Crystal	Space group	Method	Result
BiCuS2	Pnma	the study of doping limits (r2SCAN+rVV10, against HSE06's band edges)	n-type pinning energy below the CBM 0.31 eV; E_F − E_V at the p-type doping limit 0.06 eV
Sr2GaGeP	P21/m	the study of doping limits (r2SCAN, against HSE06's band edges)	n-type pinning energy below the CBM -0.66 eV; E_F − E_V at the p-type doping limit -0.23 eV; lower of the two doping limits, each measured into the gap from its band edge -0.66 eV
In2SiS	I-42d	the study of doping limits (r2SCAN, against HSE06's band edges)	n-type pinning energy below the CBM -0.44 eV; E_F − E_V at the p-type doping limit 0.73 eV; max(n-type doping limit below CBM, p-type doping limit above VBM) 0.73 eV
matlockite-type BaIF	P4/nmm	the study of doping limits (r2SCAN+rVV10, against HSE06's band edges)	n-type pinning energy below the CBM -0.30 eV; E_F − E_V at the p-type doping limit 0.07 eV; max(n-type doping limit below CBM, p-type doping limit above VBM) 0.07 eV
NaTbSe4	P4/nbm	the study of doping limits (r2SCAN, against HSE06's band edges)	n-type pinning energy below the CBM 0.81 eV
tetragonal copper magnesium tin telluride (Cu2MgSnTe4)	I-42m, no. 121	the study of doping limits (r2SCAN+rVV10, against HSE06's band edges)	n-type pinning energy below the CBM 0.50 eV; E_F − E_V at the p-type doping limit -0.02 eV; lower of the two doping limits, each measured into the gap from its band edge -0.02 eV
NaLi2Mg6Ga3Te12	P1	the study of doping limits (r2SCAN+rVV10, against HSE06's band edges)	n-type pinning energy below the CBM 0.69 eV; E_F − E_V at the p-type doping limit 0.62 eV; lower of the two doping limits, each measured into the gap from its band edge 0.62 eV